Computed values

compound, space group, case, theory, remark, result
Cu3VSeS3, R3m, valence-band holes, HSE06 + SOC, -, thermoelectric power (TEP) at 600 K with doping of 1e+18 per cubic centimetre 652 uV/K; thermoelectric power (TEP) at 600 K with doping of 1e+19 per cubic centimetre 456 uV/K; thermoelectric power (TEP) at 600 K with doping of 1e+20 per cubic centimetre 270 uV/K; thermoelectric power (TEP) at 600 K with doping of 1e+21 per cubic centimetre 117 uV/K
BaYCuSe3, Cmcm, electron carriers, r2SCAN + SOC, -, thermoelectric power (TEP) at 600 K with doping of 1e+18 per cubic centimetre -525 uV/K; thermoelectric power (TEP) at 600 K with doping of 1e+19 per cubic centimetre -329 uV/K; thermoelectric power (TEP) at 600 K with doping of 1e+20 per cubic centimetre -148 uV/K
Ba2LaBiO6, C2/m, holes, HSE06 + SOC, -, thermoelectric power (TEP) at 600 K with doping of 1e+18 per cubic centimetre 765 uV/K; thermoelectric power (TEP) at 600 K with doping of 1e+19 per cubic centimetre 567 uV/K; thermoelectric power (TEP) at 600 K with doping of 1e+20 per cubic centimetre 370 uV/K; thermoelectric power (TEP) at 600 K with doping of 1e+21 per cubic centimetre 181 uV/K
WMoSe4, P-6m2, valence-band holes, r2SCAN + SOC, "The undoped crystal's own electrons and holes change the coefficient by 10 μV/K or more up to 10¹⁸ per cm³ at 900 K, and the second set's often at heavier doping and lower temperature too. Those values hang on the gap, and on giving electrons and holes the same relaxation time. r2SCAN usually makes a gap too narrow. HSE06 gives these bands a gap of 1.27 eV", thermoelectric power (TEP) at 600 K with doping of 1e+18 per cubic centimetre 608 uV/K; thermoelectric power (TEP) at 600 K with doping of 1e+19 per cubic centimetre 410 uV/K; thermoelectric power (TEP) at 600 K with doping of 1e+20 per cubic centimetre 216 uV/K; thermoelectric power (TEP) at 600 K with doping of 1e+21 per cubic centimetre 61 uV/K
AgZnGaS3, Cm, valence-band holes, r2SCAN + SOC, -, thermoelectric power (TEP) at 600 K with doping of 1e+18 per cubic centimetre 672 uV/K; thermoelectric power (TEP) at 600 K with doping of 1e+19 per cubic centimetre 474 uV/K; thermoelectric power (TEP) at 600 K with doping of 1e+20 per cubic centimetre 277 uV/K; thermoelectric power (TEP) at 600 K with doping of 1e+21 per cubic centimetre 92 uV/K
Ca2MgWO6, P21/c, holes, HSE06 + SOC, "The holes are so heavy that they may hop rather than move in bands, which the calculation assumes", thermoelectric power (TEP) at 600 K with doping of 1e+18 per cubic centimetre 878 uV/K; thermoelectric power (TEP) at 600 K with doping of 1e+19 per cubic centimetre 679 uV/K; thermoelectric power (TEP) at 600 K with doping of 1e+20 per cubic centimetre 481 uV/K; thermoelectric power (TEP) at 600 K with doping of 1e+21 per cubic centimetre 287 uV/K
Pt5InP, P4/mmm, valence-band holes, r2SCAN + SOC, "The undoped crystal's own electrons and holes change the coefficient by 10 μV/K or more up to 10²⁰ per cm³ at 300 K, up to 10²¹ at 600 K and up to 10²¹ at 900 K, and the second set's often at heavier doping and lower temperature too. Those values, of which some even have their sign reversed, hang on the overlap, and on giving electrons and holes the same relaxation time. r2SCAN can close a real gap. HSE06 gives these bands no gap", thermoelectric power (TEP) at 600 K with doping of 1e+18 per cubic centimetre -3 uV/K; thermoelectric power (TEP) at 600 K with doping of 1e+19 per cubic centimetre -3 uV/K; thermoelectric power (TEP) at 600 K with doping of 1e+20 per cubic centimetre -2 uV/K; thermoelectric power (TEP) at 600 K with doping of 1e+21 per cubic centimetre 3 uV/K
LiNbO3-type MgTiO3, R3c, holes, r2SCAN + SOC, -, thermoelectric power (TEP) at 600 K with doping of 1e+18 per cubic centimetre 809 uV/K; thermoelectric power (TEP) at 600 K with doping of 1e+19 per cubic centimetre 611 uV/K; thermoelectric power (TEP) at 600 K with doping of 1e+20 per cubic centimetre 414 uV/K; thermoelectric power (TEP) at 600 K with doping of 1e+21 per cubic centimetre 227 uV/K
ThRh2, P6_3/mmc, electron carriers, HSE06 + SOC, -, thermoelectric power (TEP) at 600 K with doping of 1e+18 per cubic centimetre 9 uV/K; thermoelectric power (TEP) at 600 K with doping of 1e+19 per cubic centimetre 9 uV/K; thermoelectric power (TEP) at 600 K with doping of 1e+20 per cubic centimetre 7 uV/K; thermoelectric power (TEP) at 600 K with doping of 1e+21 per cubic centimetre -10 uV/K
mazorite (Ba3(PO4)2), -, electron carriers, HSE06 + SOC, -, thermoelectric power (TEP) at 600 K with doping of 1e+18 per cubic centimetre -698 uV/K; thermoelectric power (TEP) at 600 K with doping of 1e+19 per cubic centimetre -500 uV/K; thermoelectric power (TEP) at 600 K with doping of 1e+20 per cubic centimetre -303 uV/K; thermoelectric power (TEP) at 600 K with doping of 1e+21 per cubic centimetre -123 uV/K
K2ZnSi2O6, C222_1, valence-band holes, r2SCAN + SOC, "The holes are so heavy that they may hop rather than move in bands, which the calculation assumes", thermoelectric power (TEP) at 600 K with doping of 1e+18 per cubic centimetre 818 uV/K; thermoelectric power (TEP) at 600 K with doping of 1e+19 per cubic centimetre 619 uV/K; thermoelectric power (TEP) at 600 K with doping of 1e+20 per cubic centimetre 421 uV/K; thermoelectric power (TEP) at 600 K with doping of 1e+21 per cubic centimetre 225 uV/K
CaCuSb, P6_3/mmc, electron carriers, HSE06 + SOC, -, thermoelectric power (TEP) at 600 K with doping of 1e+18 per cubic centimetre -5 uV/K; thermoelectric power (TEP) at 600 K with doping of 1e+19 per cubic centimetre -98 uV/K; thermoelectric power (TEP) at 600 K with doping of 1e+20 per cubic centimetre -289 uV/K; thermoelectric power (TEP) at 600 K with doping of 1e+21 per cubic centimetre -141 uV/K